Task: estimate the DFT-r2SCAN result for Y₂MgIn₂ in #127.
Answer: Y 4d orbital occupancy per atom 2.1, occupied Y 4d band centre relative to E_F -1.43 eV, In 5s orbital occupancy per atom 1.2, occupied In 5s band centre relative to E_F -5.69 eV, In 5p orbital occupancy per atom 2.7 and occupied In 5p band centre relative to E_F -1.84 eV

Task: estimate the r²SCAN+rVV10 result for K₃Ac₂NpS₆ in #12.
Answer: average Bader volume of K 21.6 Å3, average Bader volume of Ac 25.0 Å3, average Bader volume of Np 21.8 Å3 and average Bader volume of S 36.2 Å3

Task: estimate the DFT-r2SCAN result for CeZn₃(100) in #62 (outermost layer Zn, subsurface Zn and CeZn).
Answer: scalar surface stress ½ Tr f (positive if tensile) 0.7 N/m

Q: What does DFT-r2SCAN give for SrB₄O₇ in #31?
A: The mean net atomic charge of Sr from Bader analysis is 1.69 e, the mean net atomic charge of B from Bader analysis is 2.44 e and the mean net atomic charge of O from Bader analysis is -1.63 e.